Simulation summary

Q: What does GW (G0W0 from r2SCAN) give for SrCuO2 (Cmcm)?
A: The quasiparticle residue at the top of the valence band is 0.68 and the QP weight at the CBM is 0.63.

Q: What does GW (G0W0 from HSE06) give for orthorhombic AgSbS (Pnma)?
A: The quasiparticle residue at the top of the valence band is 0.77 and the QP weight at the CBM is 0.79.